First-principles data

When KErBr4 (P2/c) is calculated with r2SCAN (remark: 4f moments left out), the total magnetic moment is 0.00 μB per formula unit.
We ran r2SCAN on MnPtNi6 (P4/mmm) (remark: another spin order may be lower) and found that its net moment per formula unit is 8.60 μB.
We ran PBEsol on Fe3MnNi4 (I4/mmm) and found that its net moment is 13.61 μB/formula unit.
When CrO8Ta3 (Immm) is calculated with r2SCAN (remark: another spin order may be lower), the magnetic moment is 2.75 μB/formula unit.
We ran r2SCAN+rVV10 on EuKPSe4 (P2_1/m) and found that its magnetic moment per formula unit is 0.00 μB.
We ran r2SCAN on Be2Ta3 (P4/mbm) and found that its magnetic moment is 0.00 μB per formula unit.
When RuCrCoSi (F-43m) is calculated with PBEsol, the net moment per formula unit is 3.0 μB.
We ran r2SCAN+U on Ni5ZrO4(BO3)2 (Pnma) and found that its net magnetic moment is 0.00 μB per formula unit.
When Au2Ga2Li (Pmmn) is calculated with r2SCAN+rVV10, the magnetic moment is 0.00 μB per formula unit.
We ran r2SCAN+rVV10 on AuBe7Cd32Te40 (I-4) (remark: the magnetic order is undecided) and found that its magnetic moment per formula unit is 0.74 μB.
We ran r2SCAN+rVV10 on I7SbSi (P6_3) and found that its total magnetic moment is 0.00 μB per formula unit.
When Cs3AsS4 (cesium tetrathioarsenate) (Pnma) is calculated with r2SCAN+rVV10, the total spin moment is 0.00 μB per formula unit.